Computed values

Task: estimate the HSE result for a random alloy of Sc0.75Lu1.25O3 (Ia-3).
Answer: calculated band gap in the presence of spin-orbit coupling 5.52 eV

Q: What does r2SCAN+rVV10 give for Fdd2 Ba3P4(010) on R-3m Sr2NBr(0001), fit 2?
A: The ideal work of separation (W_sep) is 0.444 J/m^2, the smallest cross-interface atomic separation is 3.07 Å and the interfacial dipole is -0.963 eV.

Q: What does HSE give for a boron–carbon defect pair (B_Si–C_N) in Si2N2O (Cmc2_1) (remark: B_Si–C_N(+2) has rearranged away from the named sites; the host may rearrange around B_Si–C_N(+2); B_Si–C_N can rearrange into a lower defect)?
A: The metastable E(+2/+1) - E_VBM is 1.08 eV and the metastable E_CBM - E(+2/+1) is 5.52 eV.

Task: estimate the r²SCAN result for Zn2Sn3O8 (P6_3mc) (calculated at 300 K).
Answer: lattice thermal conductivity 7.9 W m-1 K-1, monoisotopic lattice thermal conductivity 8.0 W m-1 K-1, lattice thermal conductivity at a grain size of 100 nm 4.7 W m-1 K-1, lattice contribution to the thermal diffusivity 3.0 mm²/s, ρc_v 2.63 MJ/(m³ K) and heat-capacity-weighted anharmonic linewidth (% of frequency) 1.6

Q: What does PBE+D3 give for cotunnite-type BaH2?
A: The calculated Eg (direct) is 3.35 eV.

Q: What does r²SCAN give for BaCa2AgF8 (P-1)?
A: The mean net atomic charge of Ag from Bader analysis is 1.26 e, the mean net atomic charge of Ba from Bader analysis is 1.70 e, the mean net atomic charge of Ca from Bader analysis is 1.71 e and the mean net atomic charge of F from Bader analysis is -0.80 e.

Q: What does r²SCAN give for the (001) facet of TiPt2Cd (P4/mmm)?
A: The vacuum work function is 4.13 eV.

Q: What does r²SCAN give for CrGe (Amm2)?
A: The K0 is 82 GPa.

Task: estimate the r2SCAN+U result for Ni2CoMoO6 (Cc).
Answer: calculated E_gap 1.87 eV

Q: What does r²SCAN give for ScTi4N6 (Cmcm)?
A: The elastic modulus c11 is 572 GPa, the elastic modulus c12 is 130 GPa, the elastic modulus c13 is 136 GPa, the elastic modulus c22 is 499 GPa, the elastic modulus c23 is 140 GPa and the elastic modulus c33 is 362 GPa.

Q: What does r²SCAN give for a self-trapped hole in CdCN2 (R-3m) (remark: no self-trapped carrier was found)?
A: The polaron self-trapping energy is 0.00 eV.

Q: What does r²SCAN give for Sn (Pm-3m)?
A: The shear modulus is 16.2 GPa, the Young's modulus is 44.0 GPa, the Poisson's ratio σ is 0.36, the density is 6.91 g/cm³, the bulk modulus −V(∂P/∂V) is 53.4 GPa and the universal anisotropy index (5G_V/GR + KV/KR − 6) is 8.7.
Measurements on Sn (A5, I41/amd) find a density of 7.3 g/cm³ (298 K). Measurements on Sn (I41/amd) find a Poisson's ratio of 0.33 (293 K, annealed) and a bulk modulus of 58 GPa (polycrystal, 293 K). Measurements on Sn (β, I41/amd) find a shear modulus of 18.4 GPa (293 K) and a Young's modulus of 50 GPa (298 K).